Simulation summary

Crystal, Symmetry, Functional, "Coherence length without defects in r2SCAN, with any correction for spin-orbit coupling [nm]", "Product of λ and the phonons' mean square energy in r2SCAN, with any correction for spin-orbit coupling [meV²]", Logarithmic mean energy of the phonons that couple [meV]
LiSn4Se5, I4/m, "Eliashberg theory (on r2SCAN's linear response, with PBEsol's spin-orbit correction)", 74, 102, 8.9